[r²SCAN+rVV10] Cu2MgSnTe4 in I-42m: total magnetic moment per atom = 0.00 μB per atom
[r²SCAN] ZnPaF6 in Fm-3m: total magnetic moment per atom = 0.12 μB per atom
[r²SCAN+D4] UAl3 in Pm-3m (remark: in its own antiferromagnetic order): total magnetic moment per atom = 0.00 μB per atom